First-principles data

When YNiB4(110) surface [I4/mmm] (terminated by a half layer of B over Ni) is calculated with r2SCAN meta-GGA, the workfunction is 4.84 eV. When BaPd2Bi2(001) surface [P21/m] (terminated by Pd over 2 Bi) is calculated with r²SCAN+rVV10, the workfunction is 4.48 eV. We ran DFT (PBEsol) on the (10-14) surface of CaInSn [P63/mmc] and found that its workfunction is 4.01 eV. We ran r2SCAN meta-GGA on the (30-1) surface of Cr3Ni7 [C2/m] and found that its workfunction is 4.52 eV. When LaScPt2Si2(10-10) surface [P-3m1] (terminated by a half layer of LaSc over PtSi) is calculated with r2SCAN meta-GGA, the workfunction is 2.89 eV. When Sc3Si(100) surface [Pnma] (10.7 Å thick film) is calculated with r2SCAN meta-GGA, the workfunction is 3.61 eV. We ran r2SCAN meta-GGA on CeIr2Si2(103) surface [I4/mmm] (terminated by Ir over Si, pattern: 2 of 2 that end so) and found that its workfunction is 3.83 eV. When CaAu2Al(11-20) surface [R-3m] (6.7 Å thick film) is calculated with HSE06 hybrid DFT, the workfunction is 3.11 eV. We ran r2SCAN meta-GGA on the (10-1) surface of Y6C3S2 [C2/m] (ending in 3 Y over C3S2) and found that its workfunction is 2.63 eV. We ran r2SCAN meta-GGA on V5Fe10Ga4Si(112) surface [I4/m] and found that its workfunction is 4.33 eV. When the (10-2) surface of Zr2Ta3Ge4 [P21/c] is calculated with r2SCAN meta-GGA, the workfunction is 3.72 eV. We ran r2SCAN meta-GGA on Ta3B4(010) surface [Immm] and found that its workfunction is 4.14 eV. When D019 YAl3(10-11) surface is calculated with r2SCAN meta-GGA, the workfunction is 4.04 eV. When the (100) surface of D03 Fe3Ga [Fm-3m] (ending in 2 Fe over FeGa) is calculated with r2SCAN meta-GGA, the workfunction is 3.85 eV. When Ni7Pt4Zn2In3N2(114) surface [P4/mmm] (spin-paired calculation) is calculated with r2SCAN meta-GGA, the workfunction is 4.88 eV. We ran DFT (PBEsol) on Pd3PtGe2(001) surface [C2/c] (7.6 Å thick film) and found that its workfunction is 4.71 eV.